Simulation summary

r2SCAN meta-GGA gives monoclinic strontium bismuth indium oxide Sr2BiInO6 (space group No. 14) a gap slope with pressure of 46.6 meV/GPa, a calculated gap slope with log volume of -6.27 eV, a calculated least direct gap slope with log volume of -5.52 eV and a hydrostatic bulk modulus of 134 GPa.